| compound | symmetry | system | theory | remark | result |
|---|---|---|---|---|---|
| Au4Ag | C2/m | - | DFT-PBEsol | - | V/N 16.9 Å3/atom |
| Cs2WOCl5 | #107 | - | DFT-r2SCAN | - | D(E) averaged from about 0.2 eV below to about 0.2 eV above E_F 0.495 states/eV per atom |
| Mg6PdBi2 | #189 | - | DFT-r2SCAN | - | Pd 4d projected DOS at the Fermi level (states/eV per Pd atom) 0.068; Bi 6s projected DOS at the Fermi level (states/eV per Bi atom) 0.011; Bi 6p projected DOS at the Fermi level (states/eV per Bi atom) 0.82 |
| Fe4Rh5Pt | #123 | - | DFT-r2SCAN | - | absorptive part of the interband relative permittivity at 3 eV 22; absorptive part of the interband relative permittivity at 5 eV 6.3 |
| TiNiPtAl | #216 | - | DFT-r2SCAN | - | average QTAIM charge of Ti 1.53 e; average QTAIM charge of Ni -0.78 e; average QTAIM charge of Pt -2.57 e; average QTAIM charge of Al 1.82 e |
| monoclinic CaGe2O5 | - | substitutional Li on the Ca site | r²SCAN with HSE06 band edges | further charges may be stable | photoluminescence linewidth at 300 K for recombination of a conduction-band electron with the defect in charge state 0 0.70 eV |
| Ge4SiS6 | #9 | - | r²SCAN+rVV10 | - | average Bader volume per Ge atom 21.2 Å^3; average Bader volume per Si atom 5.6 Å^3; average Bader volume per S atom 28.3 Å^3 |
| La6AuGa | I4/mmm | - | DFT-r2SCAN | - | V/N 30.9 Å3/atom |